Crystal & Space group & Theory & Net magnetic moment [μB per formula unit] \\
\hline
Au1 Sb1 Te3 & P-3m1 & r²SCAN+rVV10 & 0.00 \\
Ir3Zn & P-6m2 & DFT-r2SCAN & 0.00 \\